Simulation summary

[r²SCAN] hexagonal sodium phosphide: high-frequency dielectric constant ε∞ = 6.41, lattice contribution to the static dielectric constant = 5.90, real part of the refractive index = 2.53, birefringence magnitude = 0.032, R (below Eg) = 0.188, electronic part of the polarisability (αel) = 14.2 Å³ per formula unit